Computed values

* C13H13FO4 (P2_1): r2SCAN+rVV10 m_h* along b 30 m₀, hole effective mass at 18° from the a* axis 35 m₀
* SnCdTl2S4 (I-42m): r2SCAN+rVV10 m_h* (ab plane) 0.44 m₀, hole mass parallel to the c-axis 1.9 m₀